Calculated properties

formula  space group  functional  CBM effective mass [mₑ]
C14H12CdO7  Ima2  r²SCAN+rVV10  7.70